Computed values

Cd4TeSe3 (R3m), holes | r²SCAN + spin-orbit coupling (remark: The undoped crystal's own electrons and holes change the coefficient by 10 μV/K or more up to 10¹⁹ per cm³ at 600 K and up to 10¹⁹ at 900 K, and the second set's often at heavier doping and lower temperature too. Those values, of which some even have their sign reversed, hang on the gap, and on giving electrons and holes the same relaxation time. r2SCAN usually makes a gap too narrow. HSE06 gives these bands a gap of 0.63 eV) | Seebeck coefficient at 600 K and a carrier concentration of 1e+18 cm⁻³: 45 uV/K | Seebeck coefficient at 600 K and a carrier concentration of 1e+19 cm⁻³: 263 uV/K | Seebeck coefficient at 600 K and a carrier concentration of 1e+20 cm⁻³: 96 uV/K